Calculated properties

| Compound | Space group | Case | Functional | Result |
|---|---|---|---|---|
| Ca3Pt3Ge | #12 | - | DFT-r2SCAN | electronic DOS at the Fermi energy 0.39 per eV per atom |
| Ca2PdPt3Sb4 | #115 | - | DFT-r2SCAN | mean Bader atomic volume of calcium 15.1 Å3; mean Bader atomic volume of palladium 21.4 Å3; mean Bader atomic volume of platinum 26.6 Å3; mean Bader atomic volume of antimony 23.8 Å3 |
| La5AgSn3 | #193 | - | DFT-r2SCAN | electronic DOS at the Fermi energy 0.51 per eV per atom |
| InGa3Al4N2Sb6 | Cm | - | SevenNet-0 (machine-learned potential) | E_f -0.03 eV per atom |
| Ca2AuZn5 | #63 | - | DFT-r2SCAN | Ca 3d partial density of states at the Fermi level per eV per Ca atom 0.59; Au 5d partial density of states at the Fermi level per eV per Au atom 0.047; Zn 3d partial density of states at the Fermi level per eV per Zn atom 0.006 |
| MgCr2Si2 | #139 | - | DFT-r2SCAN | shear modulus 41 GPa; E 107 GPa |
| Co2ZnB | #187 | (0001)-oriented surface | DFT-r2SCAN | surface energy σ 1.62 J/m2 |
| Ca5P8 | C2/m | - | DFT-r2SCAN | per-axis rms displacement of Ca atoms from equilibrium at 298 K 0.099 angstrom; per-axis rms displacement of P atoms from equilibrium at 298 K 0.084 angstrom |
| Ra4LuIr3O12 | #166 | iridium-193 Mössbauer spectra | DFT-r2SCAN | mean isomer shift δ with respect to metallic iridium -0.65 mm/s |
| InBrF2 | #12 | - | r2SCAN+rVV10 | density-of-states mass m_d* for holes 7.4 mₑ; effective valence band density of states (300 K) 5.1e+20 cm^-3; energy offset between the first and second valence bands 0.05 eV |
| Al6N5As | #146 | - | DFT-PBEsol | E_f -1.10 eV per atom |
| ordered AlSb0.5As0.5 | #122 | - | r2SCAN+rVV10 | zz component of the Al electric-field-gradient tensor in its principal axis system -0.23 ×10²¹ V/m²; aluminum electric field gradient (EFG) asymmetry parameter 0.32; magnitude of the Al quadrupole coupling constant 0.798 MHz; highest Al NQR frequency 0.235 MHz; zz component of the Sb electric-field-gradient tensor in its principal axis system -1.16 ×10²¹ V/m²; antimony electric field gradient (EFG) asymmetry parameter 0.00 |